compound, symmetry, system, theory, remark, result
tetragonal ordered Hf0.2Ti0.8C, "I4/m, No. 87", "(110) surface, 9.8 Å thin film", LDA, -, work function 4.51 eV
francisite (BiCu3O2(SeO3)2Cl), -, -, r2SCAN+U+rVV10, -, field gradient Vzz (Bi) -36.9 ×10²¹ V/m²; field gradient's asymmetry (Bi) 0.83; quadrupole coupling size (Bi) 377 MHz; highest NQR line (Bi) 59.1 MHz; field gradient Vzz (Se) -37.1 ×10²¹ V/m²; field gradient's asymmetry (Se) 0.09
tetragonal LaMg2Rh2 intermetallic, "I4/mmm, No. 139", -, r²SCAN, -, quadrupole coupling size (Mg) 0.780 MHz; highest NQR line (Mg) 0.234 MHz; field gradient Vzz (Rh) -3.05 ×10²¹ V/m²; field gradient's asymmetry (Rh) 0.00
monoclinic potassium copper tantalum selenide (K3Cu3Ta2Se8), "C2/c, No. 15", -, r2SCAN+rVV10, -, energy above hull 0.0 meV/atom; cohesive energy 4.30 eV/atom; density 5.02 g/cm³; formation energy with spin-orbit coupling -0.960 eV/atom
ThWO4(TeO3), P21/c, -, r²SCAN, -, elastic constant (C11) 146 GPa; elastic constant (C12) 65.2 GPa; elastic constant (C13) 59.0 GPa; elastic constant (C22) 155 GPa; elastic constant (C23) 98.2 GPa; elastic constant (C33) 171 GPa
"non-crystalline Ge–Si–Sb–Te (47 at.% Ge, 13 at.% Si, 9 at.% Sb and 31 at.% Te)", -, -, r2SCAN with HSE06's shift, a learned potential made the glass, refractive index at 1550 nm 4.554
KSbBr2F4, P42/m, -, r²SCAN, -, field gradient Vzz (F) 15.3 ×10²¹ V/m²; field gradient's asymmetry (F) 0.01
monoclinic barium vanadium fluoride (Ba2VF6), "P2_1/c, No. 14", -, r2SCAN+U, -, energy of formation -3.77 eV/atom